Simulation summary

[PBE+U] ZnTe in F-43m, cubic, at 1.5 GPa: hole eff. mass (directional harmonic avg.) = 0.213 m_0; vs observed: ZnTe (zincblende, F-43m) at ambient pressure: hole mass = 0.6 m_e
[DFT (LDA)] BN in F-43m, cubic, +2% biaxial strain in the (001) plane: hole eff. mass (directional harmonic avg.) = 0.518 m_0